Calculated properties

CuB0.5Al0.5Se2 (I-42d, #122), disordered solid solution
functional: r2SCAN
V/N: 19.2 A^3/atom

dysprosium(10-10)/yttrium niobate (010) interface
functional: r2SCAN+rVV10
minimum interfacial distance: 2.12 Å
interface dipole (ID): -0.36 eV

SrP7 (P21/c, #14)
functional: r2SCAN
shortest P–P bond length: 2.18 Å
first-neighbor distance r(Sr–P): 3.14 Å

TiPdAu2 (Pmmn)
functional: MACE-MPA-0 (machine-learned potential)
frequency of the lowest Γ-point optical mode (negative values denote imaginary frequencies): 64.12 cm⁻¹

Cs3Au2Br7 (I4/mmm, #139)
functional: r2SCAN+rVV10
density of electronic states at εF: 0.13 per eV per atom

KAgCl3 (C2/c, #15), Na_K, 1 in every 6 substituted
functional: AM05
calculated largest spacing between adjacent energy levels near the Fermi level: 2.997 eV
calculated E_LUMO − E_HOMO: 0.000 eV

ordered Hf0.25Zr0.75Mo2 (R3m, #160)
functional: r2SCAN
mean Bader charge on hafnium atoms: 1.39 e
mean Bader charge on zirconium atoms: 1.43 e
mean Bader charge on molybdenum atoms: -0.71 e

C6H8N10O10 (P-1, #2)
functional: PBEsol+D3(BJ)
calculated band gap Eg: 2.47 eV